Simulation summary

With HSE06+D3, we obtain for InS (P63/mmc) a calculated band gap of 1.82 eV. When InS (orthorhombic, Pnnm) is measured, the band gap is 1.9 eV.

Calculations on In$_{5}$Al$_{3}$P$_{5}$As$_{3}$ (P3m1) with DD-PBE0 yield a calculated band gap of 1.29 eV.

With HSE, we obtain for Zr$_{6}$Mn$_{7}$ (R-3m) a calculated band gap of 0.00 eV.

Calculations on Ca$_{2}$CeTaN$_{4}$ (P2/m) with HSE yield a calculated band gap of 0.00 eV.

Calculations on MgBeSi$_{2}$P$_{4}$ (I-4) with LAK yield a calculated band gap of 1.95 eV.

With r2SCAN+rVV10, we obtain for C17H12FN3OS2 (P-1) a calculated band gap of 2.97 eV.

With r²SCAN, we obtain for FeRu$_{3}$Ir$_{4}$ (C2/m) a calculated band gap of 0.00 eV.

With DD-RSH-CAM with spin-orbit coupling, we obtain for chalcopyrite ZnSiAs$_{2}$ a calculated band gap of 1.70 eV. When it is measured, the band gap is 1.74 eV (chalcopyrite, 300 K).